r2SCAN meta-GGA gives LaTaTcO6 (space group P1) a heat of formation of -2.8 eV/atom.
PET-OMAD-S (machine-learned potential) predicts that KNaCdSe2 (space group I-4m2) has a heat of formation of -0.9 eV/atom.
DFT-LDA predicts that ordered Ta0.5Nb0.5Rh2Al3 (space group I4/mmm) has a heat of formation of -0.8 eV/atom.
r2SCAN+rVV10 gives C14H8Se2 (space group P21/c) a heat of formation of 0.1 eV/atom.